Calculated properties

tetragonal Nb2MnO6 (P4_2/mnm, tetragonal) (gap: HSE06, wavelength: 193, thickness: 500) was studied in r²SCAN+U with independent particles and HSE06's gap, at long wavelengths, where its n(0) (IPA) equals 2.41 and its long-wavelength birefringence in the independent-particle approximation equals 0.001. tetragonal GaInZnTe4 (I-4, tetragonal) (gap: own, wavelength: 589, thickness: 500) was studied in r²SCAN with independent particles and r²SCANh's gap, at long wavelengths, where its n(0) (IPA) equals 2.89 and its long-wavelength birefringence in the independent-particle approximation equals 0.043.